According to PBEsol+DMFT, cubic SnNi₂ (Fd-3m) has a γel of 5.964 mJ/(mol K²).

At the r²SCAN level, tetragonal Ga₄AgSc₅ (P4/mmm) shows an energy above the convex hull of 48 meV per atom, an energy of cohesion of 4.00 eV per atom, a DOS at EF of 0.61 per eV per atom, a band-structure Sommerfeld coefficient γ_band of 14.3 mJ/(mol K²) and a density of 5.37 g/cm3.

According to r²SCAN, monoclinic Sn₃ScAg₂Se₆ (C2/m) has an energy above the convex hull of 55 meV per atom, an energy of cohesion of 3.53 eV per atom, a DOS at EF of 0.22 per eV per atom, a band-structure Sommerfeld coefficient γ_band of 6.2 mJ/(mol K²), a density of 6.22 g/cm3 and a DFT+SOC formation energy of -0.631 eV per atom.

According to PBEsol+DMFT, tetragonal Fe₂WNb₃ (P4/mmm) has a γel of 23.550 mJ/(mol K²).